First-principles data

HSE06 run on CaAg intermetallic (Cmcm) finished: lowest zone-center optical phonon frequency (negative if imaginary) = 72.37 cm^-1
PBEsol run on SrYAl₄ intermetallic (I4̄m2) finished: lowest zone-center optical phonon frequency (negative if imaginary) = 101.2 cm^-1
r²SCAN run on Sb2ZrO5 (Cmc21) finished: lowest zone-center optical phonon frequency (negative if imaginary) = 50.59 cm^-1, mean clamped-ion dielectric constant = 4.788, static refractive index n(0) averaged over directions = 2.188
optB88-vdW run on BrGaS (Pmn2₁) finished: lowest zone-center optical phonon frequency (negative if imaginary) = 43.88 cm^-1
PBEsol run on rubidium lithium chloride (RbLiCl₂) (P4/nmm) finished: lowest zone-center optical phonon frequency (negative if imaginary) = 38.72 cm^-1
r2SCAN+D3(BJ) run on hafnium titanium platinum selenide (HfTiPtSe₆) (P3m1) finished: lowest zone-center optical phonon frequency (negative if imaginary) = 20.05 cm^-1
PBEsol run on titanium silver fluoride (TiAgF₆) (P1̄) finished: lowest zone-center optical phonon frequency (negative if imaginary) = 71.27 cm^-1
r²SCAN run on magnesium cadmium sulfide (Mg₂Cd₃S₅) (R3̄m), (101̄0) in-plane biaxial strain of +2%, no out-of-plane cell relaxation finished: lowest zone-center optical phonon frequency (negative if imaginary) = 45.67 cm^-1, mean clamped-ion dielectric constant = 6.451, static refractive index n(0) averaged over directions = 2.540
r²SCAN run on Cl₄Cs₂I₂Te (I4/mmm), at 4.5 GPa finished: lowest zone-center optical phonon frequency (negative if imaginary) = 32.84 cm^-1, mean clamped-ion dielectric constant = 5.071, static refractive index n(0) averaged over directions = 2.252
r²SCAN run on cadmium zinc telluride (CdZn₄Te₅) (P3m1), +1% (0001) biaxial strain finished: lowest zone-center optical phonon frequency (negative if imaginary) = 15.66 cm^-1, mean clamped-ion dielectric constant = 7.645, static refractive index n(0) averaged over directions = 2.765
PET-OMAD-S (machine-learned potential) run on Ag₂GeHgSe₄ (I4̄2m) finished: lowest zone-center optical phonon frequency (negative if imaginary) = -45.87 cm^-1
MACE-MPA-0 (machine-learned potential) run on AlBaO₈P₂ (P3̄m1) finished: lowest zone-center optical phonon frequency (negative if imaginary) = -40.90 cm^-1
AM05 run on Ca₄Zn intermetallic (I4/mmm), fixed Sr₄Zn cell finished: lowest zone-center optical phonon frequency (negative if imaginary) = 55.11 cm^-1
MACE-MPA-0 (machine-learned potential) run on NiWO4 (P2/c), +0.75% biaxial strain in the (010) plane (remark: not the ground state) finished: lowest zone-center optical phonon frequency (negative if imaginary) = 105.1 cm^-1
MACE-MPA-0 (machine-learned potential) run on AlNb₄O₁₆Sb₃ (P1) finished: lowest zone-center optical phonon frequency (negative if imaginary) = 44.97 cm^-1
PBEsol run on AsIn₆P₃Sb₂ (P3m1), -1.5% axial strain in the [11̄00] direction finished: lowest zone-center optical phonon frequency (negative if imaginary) = 24.01 cm^-1